Calculated properties

HSE06 hybrid DFT gives Rh vacancy in Sr4RhTaO8 (Cmmm) a transition level ε(3−/2−) measured from the VBM of 0.96 eV and a transition level ε(3−/2−) measured down from the CBM of 2.54 eV.
DD-RSH-CAM gives N on O's site in AgAlGe2O6 (C2/c) (site 8f at 0.15 0.46 0.47) (remark: further charges may be stable) a transition level ε(0/+) measured from the VBM of 1.09 eV, a transition level ε(0/+) measured down from the CBM of 4.44 eV, a transition level ε(−/0) measured from the VBM of 3.21 eV and a transition level ε(−/0) measured down from the CBM of 2.31 eV.
DD-RSH-CAM gives gadolinium on the germanium site in rhombohedral GeTe (remark: 4f levels left out) a transition level ε(0/+) measured from the VBM of 0.56 eV and a transition level ε(0/+) measured down from the CBM of 0.00 eV.
DD-RSH-CAM gives the point defect $\mathrm{In_{Cd}}$ in Cd$_2$ZnSe$_3$ (Imm2, no. 44) a transition level ε(0/+) measured from the VBM of 2.21 eV and a transition level ε(0/+) measured down from the CBM of 0.02 eV.
r2SCAN with HSE06 band edges predicts that the point defect $\mathrm{F_{O}}$ in 1:2 ordered perovskite barium magnesium niobium oxide (Wyck. 6i, x/a = 0.17, y/b = 0.83, z/c = 0.67) (remark: further charges may be stable) has a transition level ε(0/+) measured from the VBM of 3.81 eV.
DD-RSH-CAM predicts that the point defect $\mathrm{Sb_{i}}$ in schafarzikite-type MgSb$_2$O$_4$ (remark: further charges may be stable) has a transition level ε(+/3+) measured from the VBM of 2.37 eV, a transition level ε(+/3+) measured down from the CBM of 1.90 eV, a transition level ε(0/+) measured from the VBM of 2.56 eV, a transition level ε(0/+) measured down from the CBM of 1.71 eV, a transition level ε(−/0) measured from the VBM of 3.21 eV and a transition level ε(−/0) measured down from the CBM of 1.05 eV.
DD-RSH-CAM predicts that the point defect $\mathrm{Te_{Sb}}$ in BiSb$_3$Se$_6$ (P2$_1$/m, no. 11) (at (0.35, 0.25, 0.93) on a 2e lattice site) has a transition level ε(−/+) measured from the VBM of 0.51 eV and a transition level ε(−/+) measured down from the CBM of 0.25 eV.
HSE06 hybrid DFT predicts that $\mathrm{S_{O}}$-$\mathrm{N_{i}}$ in baddeleyite-type hafnium(IV) oxide (remark: S_O–N_i(+1) can rearrange into a lower defect; S_O–N_i(-1) can rearrange into a lower defect; S_O–N_i can rearrange into a lower defect; a level of S_O–N_i may be missing) has a transition level ε(−/+) measured from the VBM of 3.08 eV and a transition level ε(−/+) measured down from the CBM of 2.61 eV.
HSE06 hybrid DFT predicts that interstitial O in Ca2Al2O5 (Ima2) (remark: further charges may be stable) has a transition level ε(2−/0) measured from the VBM of 1.59 eV and a transition level ε(2−/0) measured down from the CBM of 3.76 eV.
r2SCAN with HSE06 band edges gives the point defect $\mathrm{O_{i}}$ in Ag$_2$Ti$_4$O$_9$ (C2/m, no. 12) (remark: further charges may be stable) a transition level ε(0/+) measured from the VBM of 0.79 eV, a transition level ε(0/+) measured down from the CBM of 2.38 eV, a transition level ε(2−/0) measured from the VBM of 1.20 eV and a transition level ε(2−/0) measured down from the CBM of 1.97 eV.
HSE06 hybrid DFT gives the point defect $\mathrm{Al_{Pb}}$ in Rb$_2$PbO$_3$ (Pnma, no. 62) a transition level ε(0/+) measured from the VBM of 1.65 eV, a transition level ε(0/+) measured down from the CBM of 1.09 eV, a transition level ε(−/0) measured from the VBM of 1.99 eV and a transition level ε(−/0) measured down from the CBM of 0.75 eV.
HSE06 hybrid DFT predicts that Al on Zn's site next to Cl on Te's site in ZnTe (F-43m) (remark: the host may rearrange around Al_Zn–Cl_Te(0); Al_Zn–Cl_Te(-2) can rearrange into a lower defect; the host may rearrange around Al_Zn–Cl_Te(-2); Al_Zn–Cl_Te can rearrange into a lower defect) has a transition level ε(2−/0) measured from the VBM of 2.15 eV and a transition level ε(2−/0) measured down from the CBM of 0.09 eV.